First-principles data

[HSE06] θ-Al2Cu in No. 140: unit cell volume (Z = 4) = 177.1 Å³, volume per atom = 14.76 Å³
[PET-OMAD-S (machine-learned potential)] PtAlO4 in Cmmm: unit cell volume = 118.7 Å³, number of formula units Z = 2